r2SCAN predicts that CaZrO3 [R-3] has a shear modulus of 62.9 GPa, a Young's modulus of 164 GPa, a Poisson ratio of 0.30, a density of 4.36 g/cm³, a hydrostatic bulk modulus of 133 GPa and a universal anisotropy index of 0.43. When CaZrO3 (GdFeO3-type perovskite, Pnma) is measured, the bulk modulus is 154 GPa (isothermal, from high-pressure compression). When CaZrO3 (Pnma) is measured, the Young's modulus is 180 GPa (ceramic). When CaZrO3 (perovskite type, Pnma) is measured, the density is 4.621 g/cm³ (X-ray cell volume).
r2SCAN+rVV10 predicts that C20H24N6NiO4 [P-1] has a shear modulus of 4.8 GPa, a Young's modulus of 12.9 GPa, a Poisson ratio of 0.35, a density of 1.60 g/cm³, a hydrostatic bulk modulus of 13.3 GPa and a universal anisotropy index of 5.4.
r2SCAN gives Ca8RhAu2 [C2/m] a shear modulus of 9.9 GPa, a Young's modulus of 26.2 GPa, a Poisson ratio of 0.32, a density of 3.77 g/cm³, a hydrostatic bulk modulus of 23.0 GPa and a universal anisotropy index of 1.8.
r2SCAN predicts that Mg3Fe20B6 [Fm-3m] has a shear modulus of 92 GPa and a Young's modulus of 235 GPa.
r2SCAN gives MgNi3Al9 [C2/m] a shear modulus of 66.5 GPa, a Young's modulus of 168 GPa, a Poisson ratio of 0.26, a density of 3.90 g/cm³, a hydrostatic bulk modulus of 117 GPa and a universal anisotropy index of 0.11.
r2SCAN gives CaYSbO [P4/nmm] a shear modulus of 36.4 GPa, a Young's modulus of 93.5 GPa, a Poisson ratio of 0.29, a density of 4.92 g/cm³, a hydrostatic bulk modulus of 71.7 GPa and a universal anisotropy index of 2.0.
r2SCAN gives CuAl3P2Se2 [P-4m2] a shear modulus of 39 GPa and a Young's modulus of 102 GPa.
r2SCAN predicts that Y2NiGe [P21/m] has a shear modulus of 44.5 GPa, a Young's modulus of 113 GPa, a Poisson ratio of 0.27, a density of 5.90 g/cm³, a hydrostatic bulk modulus of 83.0 GPa and a universal anisotropy index of 0.44.
r2SCAN predicts that RbZnIn2P3 [Ama2] has a shear modulus of 20 GPa and a Young's modulus of 52 GPa.
r2SCAN predicts that MnInO3 [P63/mmc] has a shear modulus of 70 GPa and a Young's modulus of 188 GPa.
r2SCAN+rVV10 gives Ba2SiTe4 [P21/m] a shear modulus of 12 GPa and a Young's modulus of 31 GPa.
r2SCAN+rVV10 gives SiP2S6 [R3] a shear modulus of 20.8 GPa, a Young's modulus of 51.0 GPa, a Poisson ratio of 0.23, a density of 2.54 g/cm³, a hydrostatic bulk modulus of 25.0 GPa and a universal anisotropy index of 5.7.
r2SCAN gives Sr2In3Ge [Cm] a shear modulus of 20.7 GPa, a Young's modulus of 53.0 GPa, a Poisson ratio of 0.28, a density of 5.74 g/cm³, a hydrostatic bulk modulus of 40.0 GPa and a universal anisotropy index of 1.1.
r2SCAN predicts that AgZn6In [Pmm2] has a shear modulus of 11.7 GPa, a Young's modulus of 33.2 GPa, a Poisson ratio of 0.41 and a density of 8.02 g/cm³.
r2SCAN gives RbGeB3O7 [Pna21] a shear modulus of 23 GPa and a Young's modulus of 56 GPa.
r2SCAN gives Y3AgAl3Sn2 [P-62m] a shear modulus of 41.2 GPa, a Young's modulus of 105 GPa, a Poisson ratio of 0.27, a density of 5.68 g/cm³, a hydrostatic bulk modulus of 76.9 GPa and a universal anisotropy index of 0.59.
r2SCAN gives orthorhombic iron disilicide a shear modulus of 147 GPa, a Young's modulus of 354 GPa, a Poisson ratio of 0.20, a density of 5.08 g/cm³, a hydrostatic bulk modulus of 197 GPa and a universal anisotropy index of 0.02. In the lab, it shows a Young's modulus of 205 GPa, a density of 4.74 g/cm³ and a bulk modulus of 243.5 GPa.
r2SCAN+U predicts that CuInO3 [Pnma] has a shear modulus of 83 GPa and a Young's modulus of 218 GPa.
r2SCAN predicts that ZrNb4Mo [C2/m] has a shear modulus of 31.5 GPa, a Young's modulus of 89.0 GPa, a Poisson ratio of 0.41, a density of 8.46 g/cm³, a hydrostatic bulk modulus of 164 GPa and a universal anisotropy index of 3.5.
r2SCAN gives Ba4Ge5Si2 [P2/m] a shear modulus of 30.0 GPa, a Young's modulus of 73.4 GPa, a Poisson ratio of 0.22, a density of 5.17 g/cm³, a hydrostatic bulk modulus of 43.5 GPa and a universal anisotropy index of 0.14.
r2SCAN predicts that Ho5GaS4 [I4/m] has a shear modulus of 59 GPa and a Young's modulus of 145 GPa.
r2SCAN predicts that Sr4Pd2In3 [C2/m] has a shear modulus of 15.4 GPa, a Young's modulus of 39.8 GPa, a Poisson ratio of 0.30, a density of 5.46 g/cm³, a hydrostatic bulk modulus of 31.0 GPa and a universal anisotropy index of 1.5.
r2SCAN gives Sc4TiTaMo4C10 [P2/m] a shear modulus of 125 GPa and a Young's modulus of 324 GPa.
r2SCAN gives Zr3Ru2IrGa3 [P-62m] a shear modulus of 56.5 GPa, a Young's modulus of 153 GPa, a Poisson ratio of 0.35, a density of 9.55 g/cm³, a hydrostatic bulk modulus of 168 GPa and a universal anisotropy index of 0.68.